DFT results

Calculations on B2NP (No. 122) (external pressure of 6 GPa) with WC yield a calculated E_g (direct) of 2.281 eV.

With DFT (r2SCAN), we obtain for amorphous La0.9Tm0.1O1.5 on AlGaAs2 (remark: a learned potential made the glass; this method failed its lab check) a density ρ of the insulating film of 6.161 g/cm3 and a gate dielectric optical permittivity ε_opt of 4.082.

With hybrid DFT (HSE06), we obtain for Pu4KCl12 (No. 204) a calculated bandgap E_g for a single spin orientation of 7.16 eV.

With BEEF-vdW, we obtain for a tantalum-for-hafnium substitution (site 1 of 3) in a sheet of ZrHf3SeTe7 (1/12 substitution) an E_vac − E_F of 5.04 eV.